[DFT (LDA)] B2 CdSc [Pm3̄m]: unit cell volume (Z = 1) = 40.84 Å³, volume per atom = 20.42 Å³
[DFT-r2SCAN] NbTa₂C₃ [Immm]: cell volume V = 134.2 Å³, number of formula units Z = 2
[DFT-PBEsol] zirconium(III) nitride (ZrN) [R3m]: unit cell volume (hexagonal axes, Z = 6) = 144.0 Å³
[DFT-r2SCAN] Na₄SeS [P4/mmm]: conventional cell volume = 146.8 Å³, number of formula units Z = 1